DFT results

Formula; Space group; System; Method; Calculated Eg [eV]; measured
FeSbO₂At; P2₁/m; -; hybrid DFT (HSE06); 1.69; -
beta-NaS; P6₃/mmc; -; GW (G0W0@PBE); 2.96; -
CdZnSi2As4; I-4; -; DD-r2SCANH with spin-orbit coupling; 1.67; -
CeNaP₂Se₆; P2₁/c; structure relaxed with r2SCAN+rVV10; HISS; 3.32; -
HfTe₂; P6₃mc; +2% equibiaxial strain in (0001), other strain components zero; optB88-vdW; 0.00; -
AgMnLa₂As₂O₂; P4̄m2; -; hybrid DFT (HSE06); 0.00; -
La₂GdO₄Cl; P4/mmm; -; HSE12s; 3.77; -
K3Lu(AsO4)2; P-3m1; -; hybrid DFT (HSE06); 5.85; -
Ni5PtSe8; F-43m; -; hybrid DFT (HSE06); 0.00; -
Cu₆SrF₈; R3̄; (0001)-plane biaxial strain: +2.25%; hybrid DFT (HSE06); 1.89; -
Cu2ZnGeTeS3; Cm; -; DFT (r2SCAN); 0.44; -
ScP; P-6m2; -; HSE12; 0.00; ScP (Fm-3m): band gap 1.1 eV (p to d gap)
SnZnCu₂Se₃S; P1; -; DFT (r2SCAN); 0.19; Cu2ZnSn(S0.25Se0.75)4 (alloy, kesterite, I-4): optical gap 1.1 eV (film, solar cell absorber, S/(S+Se) ratio by EDS, external quantum efficiency)
TiSnSe₂Te₂; P2/m; -; hybrid DFT (HSE06); 0.00; -
PtFr₂F₆; P3̄m1; -; hybrid DFT (HSE06); 4.94; -
HfSiC₂; P3m1; uniaxial strain ε = +1% along [0001]; DFT (r2SCAN); 1.42; -
BaGeF₄; Amm2; -; DFT-PBEsol; 3.83; -
Zn₂YCsCl₈; R3̄; -; hybrid DFT (HSE06); 5.25; -
CaIn4Te3; I4/mcm; -; HSEsol; 0.00; -
Pd₂CuS₄; Fd3̄m; -; hybrid DFT (HSE06); 0.00; -
Ag₂LiIBr₆; P1; -; hybrid DFT (HSE06); 1.40; -
Mg₅CaP₄; P3̄m1; (112̄0) surface plane, 4.2 Å thick; hybrid DFT (HSE06); 2.07; -
AlInO₃; R3c; -; DD-RSH-CAM; 5.33; -
Mn₃CrV₂; R3̄m; -; DFT (r2SCAN); 0.00; -